According to r²SCAN with spin–orbit coupling, valence-band holes in NaHF₂ (I4/mcm) has a largest ratio of power factor to scattering time at 300 K of 41 ×10¹⁰ W/(m K² s), a largest ratio of power factor to scattering time at 600 K of 69 ×10¹⁰ W/(m K² s) and a largest ratio of power factor to scattering time at 900 K of 79 ×10¹⁰ W/(m K² s).